Simulation summary

According to DFT (r2SCAN), Au3AgIn3Bi2 (C2221, No. 20) has a density of states within about 0.4 eV of the Fermi level of 0.347 states/eV per atom.

According to GAM, Sr9CaSi6 (C2/m) has a density of states within about 0.4 eV of the Fermi level of 0.682 states/eV per atom.

At the r2SCAN+D3(BJ) level, Sn2S3Te (C2/m) shows a density of states within about 0.4 eV of the Fermi level of 0.096 states/eV per atom and a highest zone-centre vibration of the computed cell of 317.3 cm⁻¹.

At the optB88-vdW level, Sc2GeSe (P4/mmm, No. 123) shows a density of states within about 0.4 eV of the Fermi level of 0.297 states/eV per atom.

According to DFT (r2SCAN), As substituting for Ge (As(Ge)) in HfGe (Fm-3m, No. 225) (sublattice concentration 1/16) has a density of states within about 0.4 eV of the Fermi level of 0.235 states/eV per atom.

At the DFT (PBEsol) level, InAl5N3As3 (Cm, No. 8) shows a density of states within about 0.4 eV of the Fermi level of 0.073 states/eV per atom.

At the DFT (r2SCAN) level, CoInSn (P4/nbm, No. 125) (2/2 SL) shows a density of states within about 0.4 eV of the Fermi level of 0.596 states/eV per atom, a shear modulus (Hill average) of 53.61 GPa, a Young's modulus (Hill average) of 135.7 GPa, a Poisson's ratio (Hill average) of 0.266, a longitudinal speed of sound in a polycrystal of 4.380 km/s and a transverse speed of sound in a polycrystal of 2.474 km/s.

At the MS-PBEl level, Ga substituting for Si (Ga(Si)) in Ca2Pd3Si (R-3m, No. 166) (sublattice concentration 1/4) shows a density of states within about 0.4 eV of the Fermi level of 0.336 states/eV per atom.

At the DFT (PBEsol) level, Mo12SnPb3 (Fm-3, No. 202) shows a density of states within about 0.4 eV of the Fermi level of 0.612 states/eV per atom and an energy of mixing from Mo3Sn and Mo3Pb in the Pm-3n structure of -0.393 meV/atom.

According to DFT-LDA, Au9InSn2 (P-6m2, No. 187) ((0001) biaxial strain, ε = -1.5%) has a density of states within about 0.4 eV of the Fermi level of 0.330 states/eV per atom.

At the HISS level, In substituting for Sn (In(Sn)) (site 1 of 2) in MoReSn2S8 (P1, No. 1) (sublattice concentration 1/6) shows a density of states within about 0.4 eV of the Fermi level of 0.200 states/eV per atom.

According to hybrid DFT (HSE06), Rh2Ni4In7Sn (Pm, No. 6) (constrained to the Rh2Pt4In7Sn lattice) has a density of states within about 0.4 eV of the Fermi level of 0.425 states/eV per atom.

According to DFT (r2SCAN), a neutral Au vacancy (site 3 of 4) in Au4InSi (P-1) (36-atom cell) has a density of states within about 0.4 eV of the Fermi level of 0.299 states/eV per atom.

At the DFT (r2SCAN) level, Co3GeTe4 (I-42m, No. 121) (without spin polarization) shows a density of states within about 0.4 eV of the Fermi level of 1.047 states/eV per atom and an energy relative to the ferromagnetic start of 445.9 meV per Co atom.

At the DFT (PBEsol) level, SrCa2Cr3Ni3P6 (F222, No. 22) (P = 9 GPa) shows a density of states within about 0.4 eV of the Fermi level of 0.606 states/eV per atom.

At the GFN1-xTB (tight binding) level, a neutral S vacancy (V(S)) (site 1 of 4) in W2MoReS8 (Imm2, No. 44) (24-atom host supercell) shows a density of states within about 0.4 eV of the Fermi level of 0.176 states/eV per atom.